Within r2SCAN+rVV10, Y4TeS2 [R-3m] is found to have a net moment μ_net of the free-standing layer of 1.87 μB per formula unit, a layer thickness d (between outermost atomic centres) of 10.17 Å, a lattice strain on going from bulk to free-standing monolayer of -1.1 %, an interlayer distance in the bulk crystal of 13.07 Å and a shortest interatomic distance between layers of 3.71 Å.